Simulation summary

| compound | space group | system | theory | remark | result |
|---|---|---|---|---|---|
| R-3 MgTiO3(10-14) on Ia-3 Lu2O3(110) | - | - | r2SCAN+rVV10 with HSE06 band edges | - | valence offset (film less substrate) -0.933 eV; conduction offset (film less substrate) -1.38 eV |
| intermetallic Ni2RhGa | No. 123 | - | r2SCAN | - | mean Bader charge (Ni) -0.01 e; mean Bader charge (Rh) -0.54 e; mean Bader charge (Ga) 0.56 e |
| TiSi7C8 | No. 156 | - | evGW0 | - | calculated band gap 3.27 eV |
| intermetallic CrRh3Pt2 | No. 65 | - | r2SCAN | - | mean Bader basin volume (Cr) 9.6 Å³; mean Bader basin volume (Rh) 14.4 Å³; mean Bader basin volume (Pt) 16.0 Å³ |
| Cs2GeSe4 | C2/m | - | r2SCAN+rVV10 | without LO-TO splitting | highest zone-center phonon 330 cm⁻¹ |
| potassium vanadium arsenide (K2VAs2) | No. 72 | - | r2SCAN+rVV10 | - | magnetic moment 0.00 μB per atom |
| YW4Cu3O12 | Im-3 | on the lattice of YCr4Cu3O12 | r2SCAN | - | calculated band gap 0.00 eV |
| GaAg2BSe4 | No. 40 | - | WC | doubtful: it includes the strain energy of another functional's geometry | energy relative to the I-4 order 70.53 meV/atom |
| AlZnBTe4 | No. 82 | - | r2SCAN+D4 | - | mean electronic relative permittivity 7.921; long-wavelength refractive index (mean over directions) 2.814; birefringence (extraordinary less ordinary index) 0.029 |
| Mn3Po2Te | No. 59 | - | r2SCAN+rVV10 | - | magnetic moment 0.00 μB per atom |
| face-centered cubic Pt(111)/trigonal Pd3P2S8(0001) | - | - | r2SCAN+rVV10 | this method failed a lab check: work of separation | work of separation 1.64 J/m² |
| Fe2P-type Pt2Ge | - | electrons in the conduction band | r2SCAN + spin-orbit coupling | The undoped crystal's own electrons and holes change the coefficient by 10 μV/K or more up to 10²¹ per cm³ at 300 K, up to 10²¹ at 600 K and up to 10²¹ at 900 K, and the second set's often at heavier doping and lower temperature too. Those values, of which some even have their sign reversed, hang on the overlap, and on giving electrons and holes the same relaxation time. HSE06 gives these bands no gap | Seebeck coefficient at 600 K (doping 1e+18 per cm³) 6 μV/K; Seebeck coefficient at 600 K (doping 1e+19 per cm³) 6 μV/K; Seebeck coefficient at 600 K (doping 1e+20 per cm³) 6 μV/K; Seebeck coefficient at 600 K (doping 1e+21 per cm³) 6 μV/K |
| yttrium ruthenium palladium silicide (YRuPdSi2) | No. 119 | - | HSE06 | - | density of states within about 0.2 eV of the Fermi level 0.334 states/eV per atom |
| lanthanum hafnium niobium oxide (LaHfNbO6) | No. 163 | - | HSE06+BSE | doubtful | binding energy of the lowest direct exciton 0.911 eV; energy of the lowest bright exciton 4.657 eV; refractive index at 589 nm with excitons 2.167 |
| Mo2PtCu | Pmm2 | - | HSE06 | doubtful: it includes the strain energy of another functional's geometry | formation energy -0.03 eV per atom |
| YbIrSb | Pnma | - | r2SCAN | - | formation energy -0.87 eV per atom |
| aluminum molybdenum oxide (Al2MoO6) | No. 136 | Al_{Mo}, at the allowed chemical potentials that minimize its formation energy | r2SCAN with HSE06 band edges | further charges may be stable | formation energy with Fermi level in mid gap 3.84 eV |
| intermetallic TiRh5Al4 | No. 123 | - | r2SCAN | - | field gradient Vzz (Ti) -0.74 ×10²¹ V/m²; field gradient's asymmetry (Ti) 0.00; quadrupole coupling size (Ti) 4.43 MHz; highest NQR line (Ti) 0.950 MHz |
| ScNbZn4 | F-43m | - | r2SCAN | - | volume 15.8 Å³ per atom |
| cesium lithium nickel fluoride (CsLiNiF6) | No. 149 | - | PET-OMAD-S (machine-learned potential) | - | lowest optical phonon at the zone centre (negative if imaginary) 51.70 cm⁻¹ |
| KSi2P3 | C2/c | interstitial P | r2SCAN with HSE06 band edges | - | unpaired electrons (charge +1) 0.00; unpaired electrons (charge 0) 1; unpaired electrons (charge -1) 0.00 |
| monoclinic Ni3Sn4(001)/orthorhombic In4Se3(010) | - | - | r2SCAN+rVV10 | - | shortest distance across 2.32 Å; interface dipole -0.35 eV |
| intermetallic Sc3Mg13 | No. 38 | - | r2SCAN | - | phonon-limited resistivity at 300 K along the best direction 25.53 μΩ cm |
| InAs–Al0.4375Ga0.5625As0.0625Sb0.9375 heterointerface (substrate: InAs(001)) | - | - | HSE06 + spin-orbit coupling | - | electron barrier from the first layer into the second 1.237 eV; hole barrier from the first layer into the second -0.404 eV; calculated first layer's gap 0.300 eV; calculated second layer's gap 1.132 eV |
| intermetallic La3Zn2Ga | No. 123 | - | r2SCAN | - | formation energy -0.42 eV per atom |
| DyAsO4 | I41/amd | at 300 K | r2SCAN | - | median free path (heat carriers) 52 nm; median speed (heat carriers) 3.1 km/s; median lifetime (heat carriers) 16 ps |
| calcium zirconium vanadium oxide (CaZrV2O8) | No. 119 | F_{O}, 8i site at (0.32, 0, 0.06) | r2SCAN with HSE06 band edges | further charges may be stable | zero phonon line (hole capture at charge 0) 3.02 eV; relaxation energy (hole capture at charge 0) 0.99 eV; mean phonon energy (hole capture at charge 0) 74 meV; lower bound on the Huang Rhys factor (hole capture at charge 0) 13.2; classical barrier to nonradiative capture (hole capture at charge 0) 1.05 eV; emission peak if radiative (hole capture at charge 0) 2.04 eV |
| LuRu4B4 | I41/acd | - | r2SCAN | metallic, and in good metals electrons carry most of the heat | bulk over shear modulus 2.38; longitudinal sound speed 6.37 km/s; transverse sound speed 3.31 km/s; mean sound speed 3.70 km/s; Debye temperature 490 K; minimum lattice thermal conductivity 1.4 W/(m K) |
| cesium thallium bromide (Cs3Tl2Br7) | No. 139 | - | r2SCAN+rVV10 | - | band centre from the Fermi level (filled shells, Br 4p) -2.53 eV |
| Sr3Mg6In5 | Immm | - | r2SCAN | - | superconducting gap 0.20 meV; gap spread 40 %; London penetration depth 72 nm; coherence length 310 nm; Sommerfeld coefficient with phonon enhancement 28 mJ/(K² mol of formula units); states of both spins at Fermi level 0.55 per eV per atom |
| cesium cerium nickel sulfide (CsCeNiS3) | No. 63 | - | r2SCAN+rVV10 | - | calculated band gap 0.50 eV |
| GeSb | R3m | on the lattice of SiSb | r2SCAN+rVV10 | - | density of states within about 0.2 eV of the Fermi level 0.059 states/eV per atom; shear modulus (Hill average) 21.10 GPa; Young's modulus (Hill average) 52.27 GPa; elastic constant C11 112.4 GPa; elastic constant C12 33.87 GPa; elastic constant C13 15.66 GPa |